[r2SCAN + SOC] argyrodite Li6O(PO4)Cl: spin-orbit split-off energy = 0.043 eV, VB spin splitting = 0.00 meV, magnitude of the conduction-band spin splitting = 0.00 meV
[r2SCAN + SOC] Sr2SeBr2 (space group R-3m, #166): spin-orbit split-off energy = 0.37 eV, VB spin splitting = 0.00 meV, spin-splitting coefficient αVB = 0.00 eV Å, magnitude of the conduction-band spin splitting = 0.00 meV, conduction-band spin-splitting coefficient α = 0.00 eV Å
[r2SCAN + SOC] SrCd2P2 (space group P-3m1, #164): spin-orbit split-off energy = 0.053 eV, VB spin splitting = 0.00 meV, spin-splitting coefficient αVB = 0.00 eV Å, magnitude of the conduction-band spin splitting = 0.00 meV, conduction-band spin-splitting coefficient α = 0.00 eV Å
[r2SCAN + SOC] Ba2GaNbO6 (space group Fm-3m, #225): spin-orbit split-off energy = 0.018 eV, VB spin splitting = 0.00 meV, spin-splitting coefficient αVB = 0.00 eV Å, magnitude of the conduction-band spin splitting = 0.00 meV, conduction-band spin-splitting coefficient α = 0.00 eV Å
[r2SCAN + SOC] RaNiH6 (space group R-3m, #166): spin-orbit split-off energy = 0.15 eV, VB spin splitting = 0.00 meV, spin-splitting coefficient αVB = 0.00 eV Å, magnitude of the conduction-band spin splitting = 0.00 meV, conduction-band spin-splitting coefficient α = 0.00 eV Å
[r2SCAN + SOC] Y2Ti2O5S2 (space group I4/mmm): spin-orbit split-off energy = 0.12 eV, VB spin splitting = 0.00 meV, spin-splitting coefficient αVB = 0.00 eV Å, magnitude of the conduction-band spin splitting = 0.00 meV, conduction-band spin-splitting coefficient α = 0.00 eV Å
[r2SCAN + SOC] ordered Na2Se0.5S0.5 (space group P4/mmm, #123): spin-orbit split-off energy = 0.23 eV, VB spin splitting = 0.00 meV, spin-splitting coefficient αVB = 0.00 eV Å, magnitude of the conduction-band spin splitting = 0.00 meV, conduction-band spin-splitting coefficient α = 0.00 eV Å
[r2SCAN + SOC] hieratite (potassium fluorosilicate): spin-orbit split-off energy = 0.033 eV, VB spin splitting = 0.00 meV, spin-splitting coefficient αVB = 0.00 eV Å, magnitude of the conduction-band spin splitting = 0.00 meV, conduction-band spin-splitting coefficient α = 0.00 eV Å